Crystal	Symmetry	System	Functional	Remark	Result
LiBO2	I-42d	electrons	r²SCAN + spin-orbit coupling	-	highest power factor over relaxation time (300 K) 3.1 ×10¹⁰ W/(m K² s); highest power factor over relaxation time (600 K) 8.7 ×10¹⁰ W/(m K² s); highest power factor over relaxation time (900 K) 16 ×10¹⁰ W/(m K² s)
rhombohedral ordered Cd₀.₅Zn₀.₅Se	R3m	free holes	HSE06 + spin-orbit coupling	-	highest power factor over relaxation time (300 K) 6.2 ×10¹⁰ W/(m K² s); highest power factor over relaxation time (600 K) 20 ×10¹⁰ W/(m K² s); highest power factor over relaxation time (900 K) 38 ×10¹⁰ W/(m K² s)
K2LiAlH6	R-3m	holes	r²SCAN + spin-orbit coupling	-	highest power factor over relaxation time (300 K) 14 ×10¹⁰ W/(m K² s); highest power factor over relaxation time (600 K) 37 ×10¹⁰ W/(m K² s); highest power factor over relaxation time (900 K) 54 ×10¹⁰ W/(m K² s)
Y₂Si₃O₃N₄ melilite	-	conduction-band electrons	r²SCAN + spin-orbit coupling	-	highest power factor over relaxation time (300 K) 3.3 ×10¹⁰ W/(m K² s); highest power factor over relaxation time (600 K) 8.8 ×10¹⁰ W/(m K² s); highest power factor over relaxation time (900 K) 15 ×10¹⁰ W/(m K² s)
Ru2ZrSi	Fm-3m	holes	r²SCAN + spin-orbit coupling	The undoped crystal's own electrons and holes change the coefficient by 10 μV/K or more up to 10¹⁹ per cm³ at 600 K and up to 10¹⁹ at 900 K, and the second set's often at heavier doping and lower temperature too. Those values hang on the gap, and on giving electrons and holes the same relaxation time. HSE06 gives these bands a gap of 0.89 eV	highest power factor over relaxation time (with a coefficient of at least 100 microvolt per K, 300 K) 4.3 ×10¹⁰ W/(m K² s); highest power factor over relaxation time (with a coefficient of at least 100 microvolt per K, 900 K) 28 ×10¹⁰ W/(m K² s)
orthorhombic CdC₁₀N₂H₈I₂	Cmmm	free holes	r²SCAN + spin-orbit coupling	-	highest power factor over relaxation time (300 K) 14 ×10¹⁰ W/(m K² s); highest power factor over relaxation time (600 K) 19 ×10¹⁰ W/(m K² s); highest power factor over relaxation time (900 K) 21 ×10¹⁰ W/(m K² s)
Ca3V2O8	C2/m	holes	HSE06 + spin-orbit coupling	-	highest power factor over relaxation time (300 K) 12 ×10¹⁰ W/(m K² s); highest power factor over relaxation time (600 K) 24 ×10¹⁰ W/(m K² s); highest power factor over relaxation time (900 K) 28 ×10¹⁰ W/(m K² s)
Ti3SnO8	P2	electrons	r²SCAN + spin-orbit coupling	-	highest power factor over relaxation time (300 K) 6.2 ×10¹⁰ W/(m K² s); highest power factor over relaxation time (600 K) 16 ×10¹⁰ W/(m K² s); highest power factor over relaxation time (900 K) 25 ×10¹⁰ W/(m K² s)
monoclinic B₂S₂O₉	C2	conduction-band electrons	HSE06 + spin-orbit coupling	-	highest power factor over relaxation time (300 K) 3.3 ×10¹⁰ W/(m K² s); highest power factor over relaxation time (600 K) 8.7 ×10¹⁰ W/(m K² s); highest power factor over relaxation time (900 K) 15 ×10¹⁰ W/(m K² s)
orthorhombic ordered Ba₀.₇₅Ca₀.₂₅Se	Cmmm	free holes	HSE06 + spin-orbit coupling	-	highest power factor over relaxation time (300 K) 9.9 ×10¹⁰ W/(m K² s); highest power factor over relaxation time (600 K) 30 ×10¹⁰ W/(m K² s); highest power factor over relaxation time (900 K) 48 ×10¹⁰ W/(m K² s)
CsGeTaS5	P-1	electrons	HSE06 + spin-orbit coupling	-	highest power factor over relaxation time (300 K) 9.8 ×10¹⁰ W/(m K² s); highest power factor over relaxation time (600 K) 20 ×10¹⁰ W/(m K² s); highest power factor over relaxation time (900 K) 27 ×10¹⁰ W/(m K² s)
monoclinic Ag₂Ga₂Te₃S	C2	conduction-band electrons	HSE06 + spin-orbit coupling	-	highest power factor over relaxation time (300 K) 1.4 ×10¹⁰ W/(m K² s); highest power factor over relaxation time (600 K) 4.7 ×10¹⁰ W/(m K² s); highest power factor over relaxation time (900 K) 13 ×10¹⁰ W/(m K² s)
orthorhombic cesium silver tantalum sulfide Cs₂AgTaS₄	Fddd	free holes	r²SCAN + spin-orbit coupling	-	highest power factor over relaxation time (300 K) 16 ×10¹⁰ W/(m K² s); highest power factor over relaxation time (600 K) 27 ×10¹⁰ W/(m K² s); highest power factor over relaxation time (900 K) 35 ×10¹⁰ W/(m K² s)
hexagonal KAs₄O₆I	P6/mmm	free holes	HSE06 + spin-orbit coupling	-	highest power factor over relaxation time (300 K) 16 ×10¹⁰ W/(m K² s); highest power factor over relaxation time (600 K) 32 ×10¹⁰ W/(m K² s); highest power factor over relaxation time (900 K) 41 ×10¹⁰ W/(m K² s)
orthorhombic yttrium aluminum oxide Y₃AlO₆	Cmc2₁	free holes	HSE06 + spin-orbit coupling	-	highest power factor over relaxation time (300 K) 12 ×10¹⁰ W/(m K² s); highest power factor over relaxation time (600 K) 20 ×10¹⁰ W/(m K² s); highest power factor over relaxation time (900 K) 26 ×10¹⁰ W/(m K² s)
La(CN2)F	Cmcm	holes	r²SCAN + spin-orbit coupling	-	highest power factor over relaxation time (300 K) 4.8 ×10¹⁰ W/(m K² s); highest power factor over relaxation time (600 K) 13 ×10¹⁰ W/(m K² s); highest power factor over relaxation time (900 K) 24 ×10¹⁰ W/(m K² s)
tetragonal ordered Mg₀.₂Cd₀.₈S	I4̄	conduction-band electrons	r²SCAN + spin-orbit coupling	-	highest power factor over relaxation time (300 K) 1.8 ×10¹⁰ W/(m K² s); highest power factor over relaxation time (600 K) 4.9 ×10¹⁰ W/(m K² s); highest power factor over relaxation time (900 K) 8.8 ×10¹⁰ W/(m K² s)
triclinic Tl₂SiS₃	P1̄	conduction-band electrons	r²SCAN + spin-orbit coupling	-	highest power factor over relaxation time (300 K) 15 ×10¹⁰ W/(m K² s); highest power factor over relaxation time (600 K) 30 ×10¹⁰ W/(m K² s); highest power factor over relaxation time (900 K) 39 ×10¹⁰ W/(m K² s)
monoclinic Cu₂Al₂Te₃S	C2	free holes	HSE06 + spin-orbit coupling	-	highest power factor over relaxation time (with a coefficient of at least 100 microvolt per K, 300 K) 5.6 ×10¹⁰ W/(m K² s)
hexagonal calcium magnesium germanide CaMgGe	P6̄2m	free holes	HSE06 + spin-orbit coupling	-	highest power factor over relaxation time (with a coefficient of at least 100 microvolt per K, 300 K) 3.5 ×10¹⁰ W/(m K² s); highest power factor over relaxation time (with a coefficient of at least 100 microvolt per K, 600 K) 15 ×10¹⁰ W/(m K² s); highest power factor over relaxation time (with a coefficient of at least 100 microvolt per K, 900 K) 38 ×10¹⁰ W/(m K² s)
MgZnSe2	P-4m2	holes	HSE06 + spin-orbit coupling	-	highest power factor over relaxation time (300 K) 8.2 ×10¹⁰ W/(m K² s); highest power factor over relaxation time (600 K) 27 ×10¹⁰ W/(m K² s); highest power factor over relaxation time (900 K) 53 ×10¹⁰ W/(m K² s)
PtGeS	Pca21	electrons	HSE06 + spin-orbit coupling	-	highest power factor over relaxation time (with a coefficient of at least 100 microvolt per K, 600 K) 24 ×10¹⁰ W/(m K² s)
monoclinic Be₂Sn₂As₃P	C2	conduction-band electrons	HSE06 + spin-orbit coupling	-	highest power factor over relaxation time (with a coefficient of at least 100 microvolt per K, 300 K) 7.1 ×10¹⁰ W/(m K² s); highest power factor over relaxation time (with a coefficient of at least 100 microvolt per K, 600 K) 44 ×10¹⁰ W/(m K² s)
Ca3SiN3F	C2/c	holes	r²SCAN + spin-orbit coupling	-	highest power factor over relaxation time (900 K) 12 ×10¹⁰ W/(m K² s)
Sr2OTe	P4/nmm	holes	HSE06 + spin-orbit coupling	-	highest power factor over relaxation time (300 K) 9.1 ×10¹⁰ W/(m K² s); highest power factor over relaxation time (600 K) 19 ×10¹⁰ W/(m K² s); highest power factor over relaxation time (900 K) 32 ×10¹⁰ W/(m K² s)
tetragonal niobium vanadium oxide NbVO₅	P4/nmm	conduction-band electrons	HSE06 + spin-orbit coupling	-	highest power factor over relaxation time (300 K) 12 ×10¹⁰ W/(m K² s); highest power factor over relaxation time (600 K) 27 ×10¹⁰ W/(m K² s); highest power factor over relaxation time (900 K) 40 ×10¹⁰ W/(m K² s)
monoclinic strontium magnesium gallium nitride SrMg₂Ga₂N₄	Cm	free holes	HSE06 + spin-orbit coupling	-	highest power factor over relaxation time (300 K) 26 ×10¹⁰ W/(m K² s); highest power factor over relaxation time (600 K) 53 ×10¹⁰ W/(m K² s); highest power factor over relaxation time (900 K) 70 ×10¹⁰ W/(m K² s)
Ag2Al2Te3Se	C2	holes	r²SCAN + spin-orbit coupling	-	highest power factor over relaxation time (with a coefficient of at least 100 microvolt per K, 300 K) 5.5 ×10¹⁰ W/(m K² s)
AsTeSe3	P21/m	holes	HSE06 + spin-orbit coupling	-	highest power factor over relaxation time (300 K) 0.043 ×10¹⁰ W/(m K² s); highest power factor over relaxation time (600 K) 0.15 ×10¹⁰ W/(m K² s); highest power factor over relaxation time (900 K) 0.24 ×10¹⁰ W/(m K² s)
Ge2SeS3	Cm	holes	HSE06 + spin-orbit coupling	-	highest power factor over relaxation time (300 K) 16 ×10¹⁰ W/(m K² s); highest power factor over relaxation time (600 K) 29 ×10¹⁰ W/(m K² s); highest power factor over relaxation time (900 K) 32 ×10¹⁰ W/(m K² s)
orthorhombic potassium sodium indium phosphide K₂NaInP₂	Ibam	conduction-band electrons	HSE06 + spin-orbit coupling	-	highest power factor over relaxation time (with a coefficient of at least 100 microvolt per K, 300 K) 1.7 ×10¹⁰ W/(m K² s); highest power factor over relaxation time (with a coefficient of at least 100 microvolt per K, 600 K) 6.1 ×10¹⁰ W/(m K² s)
La2O2Se	P-3m1	electrons	r²SCAN + spin-orbit coupling	-	highest power factor over relaxation time (300 K) 11 ×10¹⁰ W/(m K² s); highest power factor over relaxation time (600 K) 32 ×10¹⁰ W/(m K² s); highest power factor over relaxation time (900 K) 48 ×10¹⁰ W/(m K² s)